According to r2SCAN+rVV10 shifted to the HSE06 gap, MgN2Cl2 (space group C2/m) has a principal refractive index at 589 nm (45° from a) of 1.56, a real part of the refractive index for E ∥ b at 589 nm of 1.57 and a n (λ = 589 nm, E at 39° to c) of 1.65.

At the r2SCAN level, Co5Y2LuCa2C5 (space group P-4m2) shows a maximum atomic magnetic moment μ_max of 1.52 μ_B, a spontaneous magnetization of 0.00 T, an abs((N_↑ − N_↓)/(N_↑ + N_↓)) at EF of 0.00 % and an energy of the lowest non-ferromagnetic order relative to the ferromagnetic state of -62 meV per magnetic atom.

According to r2SCAN, Hf3Si5Ge (space group C2) (same cell size and shape as Ti3Si5Ge) has a bulk modulus of 235 GPa.

According to r2SCAN+rVV10, VNp3Rb3S8 (space group R-3m) has a spontaneous magnetization of 0.36 T.

According to r2SCAN, ordered Hf0.5Zr0.5Si(110) (space group P4/mmm) (8.0 Å slab) has a surface energy per unit area of 1.1 J/m^2.

At the r2SCAN level, Hg3K6F14 (space group P3) shows a fully spin-polarised energy range at the top of the valence band of 0.02 eV and an onset of opposite-spin states above the bottom of the conduction band of 3.13 eV.

At the r2SCAN+U shifted to the HSE06 gap level, Ba3YU2O9 (space group Cm) shows a theoretical energy difference ΔE (absorption onset minus band gap) of 0.01 eV, a photon energy at which the direct absorption coefficient reaches 10 μm⁻¹ of 5.37 eV, a direct absorption coefficient at 589 nm of 0.00 per μm and an ideal PCE at 0.5 μm absorber thickness (direct transitions only) of 16.2 %.

According to r2SCAN, NiAs-type BeSe has a Pugh's ratio B/G of 4.33, a longitudinal wave velocity of 4.96 km s⁻¹, a shear-wave speed cs of 2.08 km s⁻¹, a mean sound velocity vm of 2.36 km s⁻¹, a Debye temperature of 285 K and a κL,min of 0.84 W/m·K.

At the r2SCAN+rVV10 level, KAc2Cl7 (space group R-3m) shows an electron effective mass m* of 1.70 mₑ.

At the r2SCAN level, Cr4AuS8 (space group F-43m) shows a dNN(Cr–S) of 2.35 Å and a dNN(Au–S) of 2.38 Å.

At the r2SCAN and r2SCAN+rVV10 level, InAgSiSe4 (space group I-4) shows a largest ωLO among the polar modes of 433 cm⁻¹.

At the HSE06 level, the point defect Ti_{Al} in Al2Ca4Si2O11 (space group C2) (remark: further charges may be stable) shows a donor level (+/0) above Ev of 3.86 eV, a donor level (+/0) below Ec of 2.71 eV, an acceptor level (0/-) above Ev of 5.53 eV, an acceptor level (0/-) below Ec of 1.04 eV, a transition level (-/3-) above Ev of 6.20 eV and a transition level (-/3-) below Ec of 0.37 eV.